r2SCAN+rVV10 predicts that Ba₃Po₂Se (space group P3̄m1) has an electrons per atom (filled shells, Ba 5p) of 6.0, a band centre from the valence band top (filled shells, Ba 5p) of -12.82 eV, an electrons per atom (filled shells, Po 6p) of 5.4, a band centre from the valence band top (filled shells, Po 6p) of -0.98 eV, an electrons per atom (filled shells, Se 4p) of 5.5 and a band centre from the valence band top (filled shells, Se 4p) of -1.60 eV.
DFT-r2SCAN gives Mn₂TiC (space group P4/nmm) an electrons per atom (filled shells, Ti 3d) of 2.8, a band centre from the Fermi level (filled shells, Ti 3d) of -2.98 eV, an electrons per atom (filled shells, Mn 3d) of 5.6, a band centre from the Fermi level (filled shells, Mn 3d) of -2.97 eV, an electrons per atom (filled shells, C 2p) of 3.4 and a band centre from the Fermi level (filled shells, C 2p) of -3.55 eV.